Computed values

Calculations on glassy As36Ga28Se36 with r2SCAN+rVV10 (remark: a learned potential made the glass) yield a harmonic vibrational heat capacity per unit mass at 500 K of 0.326 J/(g K) and a harmonic vibrational heat capacity per unit mass at 600 K of 0.328 J/(g K).
With r2SCAN+rVV10, we obtain for glassy C38Si32H30 (2.002 g/cm3) (remark: a learned potential made the glass) a harmonic vibrational heat capacity per unit mass at 500 K of 1.24 J/(g K) and a harmonic vibrational heat capacity per unit mass at 600 K of 1.34 J/(g K).